Simulation summary

Within PET-MAD-S 1.6 (machine-learned potential), BP in Fm-3m is found to have an energy relative to the wurtzite structure of 1180 meV/atom.